Simulation summary

compound, space group, functional, cell volume V (24 atoms) [Å³], volume per atom [Å³]
aluminum gallium nitride AlGa2N3, Cmc21, PBEsol, 265.4, 11.06